Simulation summary

r2SCAN meta-GGA predicts that Si₃Tc₂Zn [P4mm, no. 99] has a volume of the unit cell (Z = 1) of 78.06 Å³ and a volume per atom of 13.01 Å³.
GGA-PBEsol predicts that In₃₁Rb [I4/mmm, no. 139] has a volume of the unit cell of 1678 Å³, a number of atoms in the cell of 64 and a volume per atom of 26.22 Å³.